Calculated properties

Q: What does GGA-PBE give for Sn₂PbSrO₆ (Amm2) (-1.5% strain applied along the [010] axis)?
A: The mean electron mass is 0.51 electron masses.

Q: What does GGA-PBEsol give for Ga2BP3 (Imm2) (+3% biaxial strain in the (001) plane) (remark: doubtful)?
A: The static permittivity is 12.7.

Q: What does GGA-PBEsol give for AuCu3-type Pd₃Sc?
A: The density of states within about 0.2 eV of the Fermi level is 0.665 states/eV per atom, the mean Fermi velocity is 3.630 10⁵ m/s, the Drude plasma energy (mean over directions) is 4.758 eV and the resistivity times mean free path, ρλ (mean over directions) is 11.38 10⁻¹⁶ Ω m².

Task: estimate the r²SCAN result for ScTi2B4C (R-3m).
Answer: density 4.29 g/cm³, cohesive energy 6.72 eV/atom and states at Fermi level 0.208 per eV per atom